DFT results

DFT-r2SCAN gives ZrIr2Si2 [I4/mmm] a zz component of the Zr electric-field-gradient tensor in its principal axis system of -2.18 ×10²¹ V/m², a zirconium electric field gradient (EFG) asymmetry parameter of 0.00, an unsigned quadrupole coupling constant (QCC) of Zr of 9.26 MHz, a maximum zirconium nuclear quadrupole resonance (NQR) frequency of 2.78 MHz and a silicon electric field gradient (EFG) asymmetry parameter of 0.00. DFT-r2SCAN predicts that HgCrIrO6 [C2] has a zz component of the Cr electric-field-gradient tensor in its principal axis system of -1.10 ×10²¹ V/m², a chromium electric field gradient (EFG) asymmetry parameter of 0.52, an unsigned quadrupole coupling constant (QCC) of Cr of 3.97 MHz and a maximum chromium nuclear quadrupole resonance (NQR) frequency of 2.07 MHz. DFT-r2SCAN predicts that LiCrZrS4 [Imma] has a zz component of the Li electric-field-gradient tensor in its principal axis system of -0.059 ×10²¹ V/m², a lithium electric field gradient (EFG) asymmetry parameter of 0.54, an unsigned quadrupole coupling constant (QCC) of Li of 0.057 MHz, a maximum lithium nuclear quadrupole resonance (NQR) frequency of 0.030 MHz, a zz component of the Cr electric-field-gradient tensor in its principal axis system of -1.24 ×10²¹ V/m² and a chromium electric field gradient (EFG) asymmetry parameter of 0.75. DFT-r2SCAN gives BaAg2In [P63/mmc] a zz component of the Ba electric-field-gradient tensor in its principal axis system of -7.58 ×10²¹ V/m², a barium electric field gradient (EFG) asymmetry parameter of 0.00, an unsigned quadrupole coupling constant (QCC) of Ba of 43.3 MHz, a maximum barium nuclear quadrupole resonance (NQR) frequency of 21.6 MHz, a zz component of the Ag electric-field-gradient tensor in its principal axis system of 12.5 ×10²¹ V/m² and a silver electric field gradient (EFG) asymmetry parameter of 0.00. DFT-r2SCAN gives CuIn2SbO6 [R3] a zz component of the Cu electric-field-gradient tensor in its principal axis system of 12.0 ×10²¹ V/m², a copper electric field gradient (EFG) asymmetry parameter of 0.00, an unsigned quadrupole coupling constant (QCC) of Cu of 63.6 MHz, a maximum copper nuclear quadrupole resonance (NQR) frequency of 31.8 MHz, a zz component of the Sb electric-field-gradient tensor in its principal axis system of 2.70 ×10²¹ V/m² and an antimony electric field gradient (EFG) asymmetry parameter of 0.00. DFT-r2SCAN gives SrAu5Si2Bi [P4/mmm] a zz component of the Sr electric-field-gradient tensor in its principal axis system of 3.75 ×10²¹ V/m², a strontium electric field gradient (EFG) asymmetry parameter of 0.00, an unsigned quadrupole coupling constant (QCC) of Sr of 27.6 MHz, a maximum strontium nuclear quadrupole resonance (NQR) frequency of 4.60 MHz, a zz component of the Si electric-field-gradient tensor in its principal axis system of -0.77 ×10²¹ V/m² and a silicon electric field gradient (EFG) asymmetry parameter of 0.00. DFT-r2SCAN predicts that LaCdTl [P63/mmc] has a zz component of the Tl electric-field-gradient tensor in its principal axis system of 10.4 ×10²¹ V/m² and a thallium electric field gradient (EFG) asymmetry parameter of 0.00. r²SCAN+U predicts that Ba2CoSbO6 [I4/mmm] has a zz component of the Ba electric-field-gradient tensor in its principal axis system of -2.09 ×10²¹ V/m², a barium electric field gradient (EFG) asymmetry parameter of 0.00, an unsigned quadrupole coupling constant (QCC) of Ba of 11.9 MHz, a maximum barium nuclear quadrupole resonance (NQR) frequency of 5.97 MHz, a zz component of the Co electric-field-gradient tensor in its principal axis system of 9.06 ×10²¹ V/m² and a cobalt electric field gradient (EFG) asymmetry parameter of 0.00.